Task: estimate the r²SCAN+U result for monoclinic V3Nb6O11 (space group C2/m, no. 12).
Answer: net moment per formula unit 0.00 μB

Q: What does hybrid DFT (HSE06) give for tetragonal CoGdGe3 (space group I4mm, no. 107) (remark: other calculations of this phase find no net moment)?
A: The total magnetic moment per formula unit is 6.95 μB.

Task: estimate the DFT-PBEsol result for monoclinic CuIrPr2 (space group P2_1/m, no. 11) (remark: 4f moments left out).
Answer: total spin moment 0.00 μB per formula unit

Task: estimate the r²SCAN+rVV10 result for triclinic Cu3BiTl2Se4 (space group P-1, no. 2).
Answer: total magnetic moment 0.00 μB/formula unit